We ran a learned potential, on a structure that the potential relaxed and DFT didn't on Ta$_{9}$Hf$_{5}$O$_{12}$H$_{10}$ (P$\bar{4}$m2) and found that its MLIP-relaxed volume (no DFT relaxation) is 9.99 Å3/atom, its MLFF formation energy E$_{form}$ of the MLFF-optimised structure without DFT re-optimisation is -1.867 eV atom⁻¹ and its MLP-predicted formation energy with respect to competing phases for a structure relaxed by the MLP only, without DFT is 91 meV/atom.
When BeRuFeTi (F$\bar{4}$3m) is calculated with a learned potential, on a structure that the potential relaxed and DFT didn't, the MLIP-relaxed volume (no DFT relaxation) is 12.14 Å3/atom, the MLFF formation energy E$_{form}$ of the MLFF-optimised structure without DFT re-optimisation is -0.200 eV atom⁻¹ and the MLP-predicted formation energy with respect to competing phases for a structure relaxed by the MLP only, without DFT is 285 meV/atom.
When orthorhombic NaPb₂BiTeSe₃ (Pmmm, #47) is calculated with a learned potential, on a structure that the potential relaxed and DFT didn't, the MLIP-relaxed volume (no DFT relaxation) is 28.11 Å3/atom, the MLFF formation energy E$_{form}$ of the MLFF-optimised structure without DFT re-optimisation is -0.529 eV atom⁻¹ and the MLP-predicted formation energy with respect to competing phases for a structure relaxed by the MLP only, without DFT is 65 meV/atom.
We ran a learned potential, on a structure that the potential relaxed and DFT didn't on V$_{2}$BaNaO$_{6}$ (P4/mmm) and found that its MLIP-relaxed volume (no DFT relaxation) is 11.11 Å3/atom, its MLFF formation energy E$_{form}$ of the MLFF-optimised structure without DFT re-optimisation is -2.596 eV atom⁻¹ and its MLP-predicted formation energy with respect to competing phases for a structure relaxed by the MLP only, without DFT is 137 meV/atom.